Simulation summary

Task: estimate the r2SCAN+rVV10 result for MoVO4F3 (Cmc2_1).
Answer: net magnetisation per formula unit 0.00 Bohr magnetons

Task: estimate the DFT-r2SCAN result for PdMgTb2 (P4/mmm) (remark: 4f moments left out).
Answer: net magnetisation per formula unit 0.00 Bohr magnetons